## MgCd2Zn3O6 (P31m)
r²SCAN+D3(BJ)-ATM results
cell volume (Z = 1): 156.9 Å³

## MgAlB4 (P6/mmm)
r²SCAN results
cell volume: 53.40 Å³
number of atoms in the cell: 6

## AgInSTe (No. 24)
r²SCAN results
cell volume: 463.2 Å³
number of atoms in the cell: 16
volume per atom: 28.95 Å³

## Ag2ZnSiO4 (Pc)
r²SCAN+D3(BJ)-ATM results
cell volume: 205.7 Å³
number of formula units Z: 2

## Cu2HgPbS4 (No. 121)
GAM results
cell volume: 384.0 Å³
number of formula units Z: 2
volume per atom: 24.00 Å³

## Mn2VF6 (P42/mnm)
r²SCAN results
cell volume: 231.5 Å³
number of atoms in the cell: 18
volume per atom: 12.86 Å³

## Ba2CaO6Sr3 (No. 5)
PBEsol results
cell volume (Z = 2): 422.7 Å³

## GaSiO3 (P-31m)
r²SCAN results
cell volume: 114.2 Å³
number of atoms in the cell: 10

## BrCl5Pb (No. 15)
r²SCAN+rVV10 results
cell volume (28 atoms): 1091 Å³

## As2Cs4MnS8 (No. 2)
HSE06 results
cell volume (Z = 2): 997.8 Å³

## Ca2PdPt4Si3 (No. 115)
r²SCAN results
cell volume (10 atoms): 176.8 Å³

## Cd2B2O5 (P-1)
r²SCAN results
cell volume: 210.8 Å³
number of atoms in the cell: 18
volume per atom: 11.71 Å³

## Ga2GeSe2 (P3m1)
r²SCAN+rVV10 results
cell volume: 242.9 Å³
number of formula units Z: 2

## FeO6Pb2Sb (No. 146)
r²SCAN results
cell volume (hexagonal axes, 30 atoms): 385.2 Å³
volume per atom: 12.84 Å³

## lanthanum(III) fluoride (LaF3) (No. 176)
PBE0 results
cell volume: 133.0 Å³
number of formula units Z: 2

## ordered Pt5Sn0.5Ge0.5 (No. 2)
HSE06 results
cell volume: 186.2 Å³
number of atoms in the cell: 12

## Cu2Ga2SeS3 (C2)
r²SCAN results
cell volume: 309.4 Å³
number of formula units Z: 2

## AlAuPd (No. 123)
r²SCAN results
cell volume: 184.3 Å³
number of formula units Z: 4

## ClH3O (No. 160)
r²SCAN+rVV10 results
cell volume (hexagonal axes): 162.6 Å³
number of formula units Z: 3
volume per atom: 10.84 Å³

## TiSn2O4 (P42/mbc)
r²SCAN+rVV10 results
cell volume: 424.2 Å³
number of atoms in the cell: 28

## C2PSiTa4 (No. 187)
r²SCAN results
cell volume: 109.2 Å³
number of atoms in the cell: 8
volume per atom: 13.64 Å³

## stolzite (lead(II) tungstate)
r²SCAN+D4 results
cell volume: 361.0 Å³
number of formula units Z: 4

## HfNbO4 (No. 12)
r²SCAN results
cell volume: 291.8 Å³
number of formula units Z: 4

## RuRhCo2 (P4/mmm)
MACE-MPA-0 (machine-learned potential) results
cell volume (4 atoms): 50.38 Å³